Simulation summary

crystal & space group & system & method & remark & maximum of the electron velocity–field curve [10⁷ cm/s] & field required for 90% of maximum electron velocity [kV/cm] & electric field at peak electron drift velocity [kV/cm] & relative decrease in electron velocity between the peak-velocity field and twice that field [%] & v$_{drift}$ (electrons, F = 100 kV/cm) [10⁷ cm/s] & average energy per electron in an electric field of 100 kV/cm [eV] \\
\hline
Mg2SiO4 & Fd-3m & bands: hse06, direction: fastest, kelvin: 300, field: 100, length: 50 & ensemble Monte Carlo (on r2SCAN's valleys corrected by HSE06) & - & 2.41 & 730 & 1000 & 27 & 1.05 & 0.054 \\
Mg$_2$Zn$_3$SeS$_4$ & I$\bar{4}$m2 & bands: hse06, direction: fastest, kelvin: 300, field: 100, length: 50, screening: 0.0904 & ensemble Monte Carlo (on r2SCAN's valleys corrected by HSE06, with an input set by hand) & with an input chosen by hand & 1.79 & 82 & 110 & 31 & 1.78 & 0.257 \\